Simulation summary

Compound	Space group	Method	Remark	Energy of mixing from NbS2 and WS2 in the P-3m1 structure [meV/atom]
WNb3S8	#12	rVV10	doubtful: the cell and its end members may not have kept one structure	2.168